Simulation summary

At the r²SCAN + spin-orbit coupling level, VCo5Ni6 (space group Immm) shows an orbital moments (spins along b, V) of -0.016 μB and an orbital moments (spins along c, V) of -0.010 μB.

According to r2SCAN, Y4N2Te2S (space group C2/m) has an isochoric specific heat at 298 K of 0.296 J/(g K).